We ran r2SCAN+U on MoNbMg$_2$O$_6$ in R3, No. 146 and found that its electron DOS mass m$_{de}$ is 20 m_0, its effective DOS N$_c$ (T = 300 K) is 2.2e+21 per cm³, its energy separation to the next conduction band of the same spin is 0.02 eV, its effective hole mass is 16 m_0, its effective hole mass for density of states calculations is 22 m_0 and its N$_V$ (300 K) is 2.6e+21 per cm³.
We ran r2SCAN+rVV10 on C10H16Br6In2P2 in Pm and found that its electron DOS mass m$_{de}$ is 2.6 m_0, its effective DOS N$_c$ (T = 300 K) is 1e+20 per cm³, its energy separation between the two lowest conduction bands is 0.28 eV, its effective hole mass is 8.2 m_0, its effective hole mass for density of states calculations is 8.9 m_0 and its N$_V$ (300 K) is 6.6e+20 per cm³.
When Rb3IrO2 in Pnnm is calculated with r2SCAN+rVV10, the electron DOS mass m$_{de}$ is 13 m_0, the effective DOS N$_c$ (T = 300 K) is 1.2e+21 per cm³, the energy separation to the next conduction band of the same spin is 0.00 eV, the effective hole mass for density of states calculations is 27 m_0, the N$_V$ (300 K) is 3.5e+21 per cm³ and the separation of the two highest valence bands in the VBM spin channel is 0.00 eV.
When LaMg3As3 in Pnma is calculated with r2SCAN meta-GGA, the electron DOS mass m$_{de}$ is 0.72 m_0, the effective DOS N$_c$ (T = 300 K) is 1.5e+19 per cm³, the energy separation between the two lowest conduction bands is 0.00 eV, the effective hole mass is 0.55 m_0, the effective hole mass for density of states calculations is 1.1 m_0 and the N$_V$ (300 K) is 2.9e+19 per cm³.
When LiAgSrCl4 in Imma is calculated with r2SCAN+rVV10, the electron DOS mass m$_{de}$ is 0.50 m_0, the effective DOS N$_c$ (T = 300 K) is 8.8e+18 per cm³, the energy separation between the two lowest conduction bands is 1.21 eV, the effective hole mass is 4.1 m_0, the effective hole mass for density of states calculations is 6.2 m_0 and the N$_V$ (300 K) is 3.9e+20 per cm³.
When Cr$_3$Na$_5$F$_{14}$ in P2$_1$/c, No. 14 is calculated with r2SCAN+U, the electron DOS mass m$_{de}$ is 3.8 m_0, the effective DOS N$_c$ (T = 300 K) is 1.9e+20 per cm³, the energy separation to the next conduction band of the same spin is 0.07 eV, the effective hole mass for density of states calculations is 22 m_0, the N$_V$ (300 K) is 2.5e+21 per cm³ and the separation of the two highest valence bands in the VBM spin channel is 0.02 eV.
When LaAsO$_3$ in P2$_1$/m, No. 11 is calculated with r2SCAN meta-GGA, the electron DOS mass m$_{de}$ is 2.0 m_0, the effective DOS N$_c$ (T = 300 K) is 6.9e+19 per cm³, the energy separation between the two lowest conduction bands is 0.69 eV, the effective hole mass is 1.3 m_0, the effective hole mass for density of states calculations is 2.7 m_0 and the N$_V$ (300 K) is 1.1e+20 per cm³.
When Mn$_5$RbS$_8$ in P1, No. 1 is calculated with r2SCAN meta-GGA, the electron DOS mass m$_{de}$ is 2.2 m_0, the effective DOS N$_c$ (T = 300 K) is 8.4e+19 per cm³, the energy separation to the next conduction band of the same spin is 0.22 eV, the energy distance to the bottom of the conduction band of opposite spin is 0.05 eV, the effective hole mass is 1.8 m_0 and the effective hole mass for density of states calculations is 2.1 m_0.
We ran r2SCAN+U on NbUPbO$_6$ in P$\bar{3}$1c, No. 163 and found that its electron DOS mass m$_{de}$ is 9.2 m_0, its effective DOS N$_c$ (T = 300 K) is 7e+20 per cm³, its energy separation to the next conduction band of the same spin is 0.00 eV, its energy distance to the bottom of the conduction band of opposite spin is 0.22 eV, its effective hole mass is 11 m_0 and its effective hole mass for density of states calculations is 3.7 m_0.
We ran r2SCAN+U on FeK$_2$O$_3$ in C2/c, No. 15 and found that its electron DOS mass m$_{de}$ is 11 m_0, its effective DOS N$_c$ (T = 300 K) is 9e+20 per cm³, its energy separation to the next conduction band of the same spin is 1.51 eV, its effective hole mass is 4.2 m_0, its effective hole mass for density of states calculations is 8.1 m_0 and its N$_V$ (300 K) is 5.8e+20 per cm³.
We ran r2SCAN meta-GGA on ScYGe$_2$O$_7$ in C2, No. 5 and found that its electron DOS mass m$_{de}$ is 0.49 m_0, its effective DOS N$_c$ (T = 300 K) is 8.7e+18 per cm³, its energy separation between the two lowest conduction bands is 0.81 eV, its effective hole mass is 2.6 m_0, its effective hole mass for density of states calculations is 4.1 m_0 and its N$_V$ (300 K) is 2.1e+20 per cm³.
When U$_3$SrCs$_2$S$_8$ in R3m, No. 160 is calculated with r2SCAN+rVV10, the electron DOS mass m$_{de}$ is 4.7 m_0, the effective DOS N$_c$ (T = 300 K) is 2.6e+20 per cm³, the energy separation to the next conduction band of the same spin is 0.03 eV, the energy distance to the bottom of the conduction band of opposite spin is 1.05 eV, the effective hole mass is 7.0 m_0 and the effective hole mass for density of states calculations is 5.8 m_0.